Computed values

CsCr5Se8 in C2/m, no. 12, 600 K by DFT-r2SCAN -> median free path ℓ of the phonons that carry heat 10 nm, κ-weighted median phonon speed 2.0 km/s, median τ of heat-carrying phonons 5.0 ps
Co5FeS8 in F-43m, at 300 K by DFT-r2SCAN -> median free path ℓ of the phonons that carry heat 110 nm, κ-weighted median phonon speed 3.3 km/s, median τ of heat-carrying phonons 27 ps
GaAlF6 in R-3, no. 148, 600 K by DFT-r2SCAN -> median free path ℓ of the phonons that carry heat 9.7 nm, κ-weighted median phonon speed 3.3 km/s, median τ of heat-carrying phonons 2.6 ps
CuGaTeSe in I212121, no. 24, 300 K by r2SCAN+rVV10 -> median free path ℓ of the phonons that carry heat 170 nm, κ-weighted median phonon speed 2.1 km/s, median τ of heat-carrying phonons 75 ps
AgMgZnF6 in C2/c, no. 15, 300 K by DFT-r2SCAN -> median free path ℓ of the phonons that carry heat 16 nm, κ-weighted median phonon speed 2.2 km/s, median τ of heat-carrying phonons 6.8 ps
HfTiS6 in Pm, no. 6, 600 K by r2SCAN+rVV10 -> median free path ℓ of the phonons that carry heat 23 nm, κ-weighted median phonon speed 2.7 km/s, median τ of heat-carrying phonons 8.3 ps
Mg2Cd2Te3Se in C2, no. 5, 300 K by r2SCAN+rVV10 -> median free path ℓ of the phonons that carry heat 130 nm, κ-weighted median phonon speed 1.8 km/s, median τ of heat-carrying phonons 67 ps
RbFe2Se3 in Cmcm, no. 63, 600 K by r2SCAN+rVV10 -> median free path ℓ of the phonons that carry heat 2.9 nm, κ-weighted median phonon speed 1.4 km/s, median τ of heat-carrying phonons 1.7 ps